Calculated properties

formula & symmetry & functional & result \\
\hline
Ti2WAl2 & P4/mbm & HSE12s & volume of the unit cell (10 atoms) 157.9 Å³ \\
Ge7Hf6Se7 & P4/nmm, No. 129 & r²SCAN+rVV10 & volume of the unit cell (40 atoms) 759.2 Å³ \\